Calculated properties

r2SCAN gives Au3Zn2Al2 (C2/m) an absorption cross section per unit volume of a small sphere in water from 400 to 700 nm of 15 μm²/μm³ and an absorption cross section per unit volume of a small sphere in water from 700 to 1350 nm of 3.6 μm²/μm³.
r2SCAN gives RhIrGaAl (P4mm, No. 99) an absorption cross section per unit volume of a small sphere in water from 400 to 700 nm of 15 μm²/μm³ and an absorption cross section per unit volume of a small sphere in water from 700 to 1350 nm of 6.8 μm²/μm³.
r2SCAN gives CaAg (Pnma, No. 62) an absorption cross section per unit volume of a small sphere in water from 400 to 700 nm of 42 μm²/μm³ and an absorption cross section per unit volume of a small sphere in water from 700 to 1350 nm of 4.9 μm²/μm³.
r2SCAN gives Hf₄N (Pm3̄m, No. 221) an absorption cross section per unit volume of a small sphere in water from 400 to 700 nm of 15 μm²/μm³ and an absorption cross section per unit volume of a small sphere in water from 700 to 1350 nm of 5.6 μm²/μm³.
r2SCAN gives La₂PtCu (Pmc2₁, No. 26) an absorption cross section per unit volume of a small sphere in water from 400 to 700 nm of 21 μm²/μm³ and an absorption cross section per unit volume of a small sphere in water from 700 to 1350 nm of 5.6 μm²/μm³.
r2SCAN predicts that LaRh5As2 (Immm) has an absorption cross section per unit volume of a small sphere in water from 400 to 700 nm of 14 μm²/μm³ and an absorption cross section per unit volume of a small sphere in water from 700 to 1350 nm of 4.1 μm²/μm³.
r2SCAN predicts that Mg₄Pt₅Sb₄ (R3m, No. 160) has an absorption cross section per unit volume of a small sphere in water from 400 to 700 nm of 19 μm²/μm³ and an absorption cross section per unit volume of a small sphere in water from 700 to 1350 nm of 7.8 μm²/μm³.
r2SCAN predicts that Na₂HgPb (F4̄3m, No. 216) has an absorption cross section per unit volume of a small sphere in water from 400 to 700 nm of 13 μm²/μm³ and an absorption cross section per unit volume of a small sphere in water from 700 to 1350 nm of 4.9 μm²/μm³.
r2SCAN predicts that CsCl-type ScCd has an absorption cross section per unit volume of a small sphere in water from 400 to 700 nm of 21 μm²/μm³ and an absorption cross section per unit volume of a small sphere in water from 700 to 1350 nm of 6.3 μm²/μm³.
r²SCAN+rVV10 predicts that SrAg₂TeSe₄ (Imma, No. 74) has an absorption cross section per unit volume of a small sphere in water from 400 to 700 nm of 22 μm²/μm³ and an absorption cross section per unit volume of a small sphere in water from 700 to 1350 nm of 3.5 μm²/μm³.
r2SCAN gives SrZnGa₂Al (I4̄m2, No. 119) an absorption cross section per unit volume of a small sphere in water from 400 to 700 nm of 11 μm²/μm³ and an absorption cross section per unit volume of a small sphere in water from 700 to 1350 nm of 6.3 μm²/μm³.
r2SCAN gives La₂PdAu₃Al₄ (P4̄m2, No. 115) an absorption cross section per unit volume of a small sphere in water from 400 to 700 nm of 26 μm²/μm³ and an absorption cross section per unit volume of a small sphere in water from 700 to 1350 nm of 5.9 μm²/μm³.
r2SCAN gives Mg₈RhPd₂ (Immm, No. 71) an absorption cross section per unit volume of a small sphere in water from 400 to 700 nm of 22 μm²/μm³ and an absorption cross section per unit volume of a small sphere in water from 700 to 1350 nm of 3.8 μm²/μm³.
r2SCAN gives LaRh₃Ge₂ (Imma, No. 74) an absorption cross section per unit volume of a small sphere in water from 400 to 700 nm of 16 μm²/μm³ and an absorption cross section per unit volume of a small sphere in water from 700 to 1350 nm of 4.3 μm²/μm³.
r2SCAN predicts that LaNiCu₂Ga (Imm2, No. 44) has an absorption cross section per unit volume of a small sphere in water from 400 to 700 nm of 19 μm²/μm³ and an absorption cross section per unit volume of a small sphere in water from 700 to 1350 nm of 4.4 μm²/μm³.
r2SCAN predicts that Pt₃AgAu₂ (P3̄m1, No. 164) has an absorption cross section per unit volume of a small sphere in water from 400 to 700 nm of 19 μm²/μm³ and an absorption cross section per unit volume of a small sphere in water from 700 to 1350 nm of 4.0 μm²/μm³.